Computed values

crystal	symmetry	method	remark	result
TiSi	P6_3/mmc	DFT (LDA)	-	volume of the unit cell 63.98 Å³; number of formula units Z 2; volume per atom 16.00 Å³
Pt2ZnPb2	P-3m1	TM	-	unit cell volume 106.6 Å³; number of atoms in the cell 5; volume per atom 21.32 Å³
WPt2Ni2	C2/m	SevenNet-0 (machine-learned potential)	doubtful: it relaxed to a cell whose proportions differ from the given one's by over 8%	unit-cell volume (10 atoms) 135.8 Å³
Ca2PtZn2	Immm	PET-OMat-S (machine-learned potential)	-	conventional cell volume 220.5 Å³; number of formula units Z 2; volume per atom 22.05 Å³
WCoIr	Imma	SevenNet-l3i5 (machine-learned potential)	-	conventional cell volume 165.5 Å³; number of formula units Z 4
Pa2PbC	P6_3/mmc	DFT-r2SCAN	-	volume of the conventional unit cell 172.5 Å³; number of formula units Z 2
BaIrIn2	Cmcm	DFT-PBE	-	unit cell volume 426.7 Å³; number of atoms in the cell 16; volume per atom 26.67 Å³
LiAl(OH)4	P2_1	r2SCAN+rVV10	-	unit cell volume (20 atoms) 137.4 Å³
KI	Pm-3m	PET-MAD-S 1.6 (machine-learned potential)	-	volume of the conventional unit cell (2 atoms) 78.55 Å³
Ag4Ga4Se7S	P1	DFT-HSE06	-	unit-cell volume 396.3 Å³; number of formula units Z 1
Ca2MgAg	Cmmm	PET-OMAD-S (machine-learned potential)	-	volume of the unit cell 216.0 Å³; number of formula units Z 2; volume per atom 27.00 Å³
Cu2HgSiS4	Pc	DFT-r2SCAN	-	unit cell volume 308.1 Å³; number of atoms in the cell 16; volume per atom 19.26 Å³
cubic AgTaO3	-	DFT-PBEsol	-	conventional cell volume (5 atoms) 61.86 Å³
BaFeIrP2	I-4m2	DFT-r2SCAN	-	volume of the unit cell 196.1 Å³; number of atoms in the cell 10
LiPt3Sn2	P-3m1	DFT-r2SCAN	-	unit cell volume 101.5 Å³; number of formula units Z 1
Hf2NbGa2	P4/mbm	DFT-PBEsol	-	cell volume V (10 atoms) 179.1 Å³
K7NaZn4Ge4O15(O2)	P2_1	DFT-r2SCAN	-	cell volume V (Z = 2) 986.7 Å³; volume per atom 14.95 Å³
RuCoNi2Al6	P3m1	HSE12	-	volume of the unit cell 137.9 Å³; number of formula units Z 1; volume per atom 13.79 Å³
ScNi	R-3m	PET-OMAD-S (machine-learned potential)	-	unit-cell volume (hexagonal axes) 91.19 Å³; number of formula units Z 3; volume per atom 15.20 Å³
GaB2N2P	P3m1	r2SCAN+D3(BJ)	-	unit cell volume 56.16 Å³; number of formula units Z 1
BaSrCaAs2	P2_1/m	DFT-r2SCAN	-	volume of the conventional unit cell (Z = 2) 347.5 Å³; volume per atom 34.75 Å³
PdNiAuAg	Cm	EAM (force field)	-	unit cell volume 120.4 Å³; number of atoms in the cell 8; volume per atom 15.05 Å³
YSn2	Cmcm	vdW-DF3-opt2	-	volume of the unit cell 309.8 Å³; number of formula units Z 4
CrVF4	C2/m	r2SCAN+U	-	cell volume V 152.8 Å³; number of formula units Z 2
HfZrTaCu	I4/mmm	DFT-PBEsol	-	volume of the conventional unit cell 291.6 Å³; number of atoms in the cell 16
TaTiMo10	C2/m	DFT-PBEsol	-	unit cell volume (Z = 2) 371.0 Å³
Al2PAs	Cm	MACE-MPA-0+D3(BJ) (machine-learned potential)	-	unit cell volume 341.8 Å³; number of formula units Z 4
SrCu4Sn2	I4/mcm	DFT-r2SCAN	-	volume of the conventional unit cell 518.0 Å³; number of atoms in the cell 28
ZnSnGe2O4	Cm	DFT (LDA)	-	cell volume V (16 atoms) 204.6 Å³; volume per atom 12.79 Å³
RbAlBiH	P3m1	HSEsol	-	unit cell volume 109.1 Å³; number of atoms in the cell 4
Dy6Gd4Si17	Imm2	PBE+U	-	volume of the conventional unit cell (54 atoms) 1079 Å³; volume per atom 19.98 Å³
Ba2Nd2Cd2H	I4/mmm	r2SCAN+rVV10	-	cell volume V (14 atoms) 452.9 Å³